Mg$_2$NbB$_6$ in No. 191 was studied in r2SCAN, where its wavelength (dip in reflectance) equals 410 nm and its reflectance (dip in reflectance) equals 41 %. SbPO$_4$ in No. 63 was studied in G0W0+BSE, where its binding energy of the lowest direct exciton equals 0.779 eV, its energy of the lowest bright exciton equals 4.802 eV and its refractive index at 589 nm with excitons equals 2.030.